formula  symmetry  theory  cohesive energy E_coh from diffusion quantum Monte Carlo [eV/atom]
Al2BeN4Si  I-4, No. 82  diffusion Monte Carlo on cohesion (with LDA's fixed nodes)  5.82